Calculated properties

At the M06-SX level, PtPdGeSi (space group P4mm) shows a calculated electronic band gap of 0.0 eV.
At the r²SCAN+rVV10 level, Br on the Se site (Br_Se) (next to 3 Cr and 1 Mn) in AgCr4MnSe8 (space group I-4m2) (on 1 of 16 sublattice sites) shows a DOS within ~0.4 eV of E_F of 0.194 states/eV per atom, a spin polarisation of the electronic states near the Fermi level of 75.97 %, a M_tot per cell of 33 μB and a maximum local spin moment of 4.374 μB.